DFT results

NaGa3SnP4 [P3m1], temperature: 300, mass of: Na, mass: 6.9 by Boltzmann equation in PET-MAD, on a structure that the potential relaxed and DFT didn't, with Na's mass set to 6.9 => share of the lattice thermal conductivity that is tunnelling between modes at 300 K by the Boltzmann equation in a learned potential, with one element's mass changed 0.64 %, share of the heat-carrying phonons' scattering that is by four-phonon collisions at 300 K by the Boltzmann equation in a learned potential, with one element's mass changed 8.2 %, free path beyond which half of the heat is carried at 300 K by the Boltzmann equation in a learned potential, with one element's mass changed 45.1 nm, lattice thermal conductivity along a at 300 K by the Boltzmann equation in a learned potential, with one element's mass changed 14.62 W/(m K), lattice thermal conductivity along b at 300 K by the Boltzmann equation in a learned potential, with one element's mass changed 14.62 W/(m K), lattice thermal conductivity along c at 300 K by the Boltzmann equation in a learned potential, with one element's mass changed 1.82 W/(m K)